Simulation summary

## Mn2 Sn1 [P6_3/mmc]
r2SCAN results
principal component of the electric field gradient at the tin site: -3.06 ×10²¹ V/m²
η_Q(Sn): 0.30

## C2 Hf1 N2 Ti2 Zr1 [C2/m]
r2SCAN results
mass density: 7.783 g cm⁻³
mean nearest-neighbour (NN) spacing: 2.182 angstrom
lattice parameter along the a axis: 20.66 angstrom
cell parameter along the b axis: 3.163 angstrom
c-axis length: 5.473 angstrom
β angle of the conventional unit cell: 95.05 degrees

## Ta4AgAu [P1]
HSE12s results
computed energy gap: 0.00 eV

## Mg1 Rh4 Sc5 [P4/mmm]
r2SCAN results
computed energy gap: 0.00 eV

## Li3 Mg2 Np1 O6 [C2/m]
r2SCAN shifted to the HSE06 gap results
direct-transition absorption onset at α = 1 × 10⁴ cm⁻¹: 3.19 eV
computed offset of the absorption onset above the band gap: 0.02 eV
direct-transition absorption onset at α = 10 × 10⁴ cm⁻¹: 5.92 eV
absorption coefficient at 589 nm from direct transitions: 0.00 per μm
ideal solar cell efficiency for a 0.5 μm thick absorber with direct absorption only: 1.4 %

## O6 Ru2 Yb1 [P-31m]
r2SCAN results
first-neighbor distance r(Ru–O): 1.97 angstrom
first-neighbor distance r(Yb–O): 2.25 angstrom

## C1 Cr2 La1 Si2 [P4/mmm]
r2SCAN results
absorptive part of the interband relative permittivity at 3 eV: 15
absorptive part of the interband relative permittivity at 5 eV: 10

## LaAg2Sn [P63/mmc]
r2SCAN results
ratio of absorption cross-section to particle volume for a small sphere suspended in water at wavelengths of 400 to 700 nm: 15 μm²/μm³
ratio of absorption cross-section to particle volume for a small sphere suspended in water at wavelengths of 700 to 1350 nm: 7.6 μm²/μm³

## Ca2 O4 Pt1 [Pbam]
r2SCAN results
formation energy: -2.21 eV/atom

## C1 O3 Rb1 Tl1 [C2/m]
r2SCAN shifted to the HSE06 gap results
long-wavelength limit of the optical refractive index n_∞: 1.76
electronic contribution to the dielectric constant: 3.09
real refractive index (589 nm): 1.80
long-wavelength refractive-index anisotropy: 0.134
Δn at 589 nm: 0.151
Abbe value: 23

## As2 Ca1 O6 [P-31m], native As interstitial
r2SCAN with HSE06 band edges results
ZPL (h⁺ capture at q = +2): 3.14 eV
Franck–Condon shift for hole capture at charge +2: 2.15 eV
PL band maximum ħω_max for radiative capture of a VBM hole in charge state +2: 0.99 eV
spectral width of the emission at T = 300 K (h⁺ capture, initial q = +2): 0.87 eV

## Cl2 F5 Mn2 Tl3 [I4/mmm]
r2SCAN+U+rVV10 results
mean Tl Bader volume: 26.1 Å3
mean Mn Bader volume: 10.0 Å3
mean Cl Bader volume: 28.1 Å3
mean F Bader volume: 13.6 Å3

## Cu3 O4 Sr1 [Cmmm], -1.5% uniaxial strain along [010]
MACE-MPA-0 (machine-learned potential) results
mean atomic volume: 13.8 A^3/atom

## O6 Sc1 Sn1 Sr2 [Fm-3m]
r2SCAN results
ħω_p: 1.87 eV
root mean square (RMS) electron velocity on the Fermi surface: 1.97 ×10⁵ m/s
ρλ: 31.1 ×10⁻¹⁶ Ω m²
transport spin polarisation: -100 %

## hexagonal SrCuAs (11-20) covered by orthorhombic ThSe2 (001)
r2SCAN+rVV10 with HSE06 band edges results
E_v(ThSe2) - E_v(SrCuAs): -1.04 eV
E_c(ThSe2) - E_c(SrCuAs): -0.52 eV

## Au1 Ca2 Sr1 [P4/mmm], neutral Ca vacancy, 32-atom cell
r2SCAN results
mean outward NN displacement Δr around the defect: 0.055 angstrom
maximum host-atom displacement: 0.761 angstrom